Compound & Symmetry & System & Functional & Remark & Result \\
\hline
CrInCdS₄ & Imma & - & r2SCAN & - & centre of gravity of the occupied Cr 3d states with respect to the top of the valence band -1.86 eV; S 3p orbital occupancy per atom 4.8; centre of gravity of the occupied S 3p states with respect to the top of the valence band -2.33 eV \\
BaMnSnS4 & Fdd2 & - & r2SCAN+rVV10 & - & Curie–Weiss temperature -44 K \\
ZnPd₄Sc₃ & R3̄m & - & r2SCAN & - & g(EF) 0.57 per eV per atom \\
eight-layer shifted hexagonal perovskite Nb₆CoBa₈O₂₄ & - & - & r2SCAN+U & - & Ba 5p orbital occupancy per atom 5.9; centre of gravity of the occupied Ba 5p states with respect to the top of the valence band -10.75 eV; Co 3d orbital occupancy per atom 7.2; centre of gravity of the occupied Co 3d states with respect to the top of the valence band -2.53 eV; Nb 4d orbital occupancy per atom 2.6; centre of gravity of the occupied Nb 4d states with respect to the top of the valence band -3.71 eV \\
Ru₂TiSc & P4/mmm & - & r2SCAN & - & Ti quadrupolar coupling magnitude 0.950 MHz; highest Ti NQR frequency 0.204 MHz; electric field gradient Vzz at Ru 0.44 ×10²¹ V/m²; Ru quadrupolar asymmetry parameter ηQ 0.00; Ru quadrupolar coupling magnitude 4.85 MHz; highest Ru NQR frequency 1.46 MHz \\
Sn₂CaF₁₁ & Ibam & - & r2SCAN shifted to the HSE06 gap & - & direct absorption onset at α = 1 μm⁻¹ 4.95 eV; calculated onset energy in excess of the band gap Eg 0.47 eV; direct absorption onset at α = 10 μm⁻¹ 6.77 eV; absorption coefficient at 589 nm from direct transitions 0.00 per μm; ideal solar conversion efficiency of a 0.5 micron thick PV cell without phonon-assisted absorption 0.0 % \\
Li3TaO4 & P2/c & - & r2SCAN & - & atomization energy per atom with SOC 5.66 eV atom⁻¹ \\
Ca₃SbP & P2₁/c & - & r2SCAN+rVV10 & - & energy above the convex hull 29 meV atom⁻¹; E_coh per atom 3.86 eV atom⁻¹; crystallographic density Dx 3.24 g/cm^3; SOC-corrected formation energy -1.259 eV atom⁻¹ \\
NbPd6In & P4/mmm & - & r2SCAN & - & B0 183 GPa \\
Au2ZnGeTe4 & I-4 & - & HISS & - & electron band mass 0.04 mₑ \\
AgZnPO4 & P21 & Zn vacancy, site 2a at 0.48 0.69 0.17, in equilibrium with the phases into which the crystal would decompose & r2SCAN with HSE06 band edges & further charges may be stable & E_f(q = -1, EF = E_VBM) 3.12 eV; E_f(q = -2, EF = E_VBM) 5.57 eV \\
Ti₂YSi₂ & I4/mmm & - & r2SCAN & - & Y 4d projected DOS at the Fermi level (states/eV per Y atom) 0.32; Ti 3d projected DOS at the Fermi level (states/eV per Ti atom) 0.50; Si 3p projected DOS at the Fermi level (states/eV per Si atom) 0.093 \\
LaYSbBi & R3m & [112̄0] axis strained uniaxially by +2% & HSE06 & - & density of states within about 0.2 eV of the Fermi energy 0.095 states/eV per atom; E(ε) − E(0) 2.927 meV atom⁻¹; uniaxial stress (+ tensile, − compressive) 1.413 GPa \\
CdHg₂LiF₈ & P1̄ & - & r2SCAN & - & saturation magnetisation μ_0M_s 0.073 T; spin polarisation at the Fermi level -100 % \\
PtNiCo & Imm2 & - & r2SCAN & - & interband ε2 at 3 eV 14; interband ε2 at 5 eV 5.7 \\
NaAuS₂O₈ & P2₁/c & - & r2SCAN & - & shear modulus μ 14.1 GPa; Young's modulus 36.0 GPa; negative ratio of transverse to axial strain 0.28; crystallographic density Dx 4.16 g/cm^3; K 24.3 GPa; universal anisotropy 2.5 \\